At the r²SCAN level, Nb3As in I-4 shows a root-mean-square band velocity at EF of 1.79 10⁵ m/s.
According to r²SCAN, orthorhombic Rh2Sn in Pnma has a root-mean-square band velocity at EF of 3.12 10⁵ m/s.